monoclinic Np1 O4 Ta1 (space group P2/c)
functional: HSE
calculated band gap: 2.2 eV

monoclinic Ba2 F10 Zn3 (space group C2/m)
functional: r²SCAN
calculated band gap: 5.3 eV